formula, symmetry, case, theory, result
Au2 Ba1 O4, "I4₁/a, tetragonal", vacant Au site (VAu), r²SCAN with HSE06 band edges, (+/0) CTL above the VBM 0.97 eV; (+/0) CTL below the CBM 2.13 eV; (0/−) CTL above the VBM 1.60 eV; (0/−) CTL below the CBM 1.49 eV; (−/2−) CTL above the VBM 2.27 eV; (−/2−) CTL below the CBM 0.83 eV
Ge1 Ho1 Pt1, "Pnma, orthorhombic", -, r2SCAN meta-GGA, holmium 5d occupation number per atom 2.1; centroid of the occupied Ho 5d PDOS (EF = 0) -2.99 eV; platinum 5d occupation number per atom 8.9; centroid of the occupied Pt 5d PDOS (EF = 0) -3.82 eV; germanium 4s occupation number per atom 1.4; centroid of the occupied Ge 4s PDOS (EF = 0) -9.21 eV
Tm3Sb, P42/n, -, r²SCAN+rVV10, "optical dielectric constant (real part, 633 nm) -0.72; imaginary part of the relative permittivity at 633 nm 14"
TiSn3S2Se6, -, sheet, WC, ionisation energy 5.93 eV